Computed values

ferric niobate (FeNbO₄) (C2/m), for T = 300 K by r2SCAN+U → Λ_median of heat-carrying phonons 49 nm, median vg (heat carriers) 3.3 km s⁻¹, median τ of heat-carrying phonons 11 ps
vanadium tungsten selenide (VW₃Se₈) (P6̄m2), for T = 300 K by r2SCAN+rVV10 → Λ_median of heat-carrying phonons 130 nm, median vg (heat carriers) 2.6 km s⁻¹, median τ of heat-carrying phonons 43 ps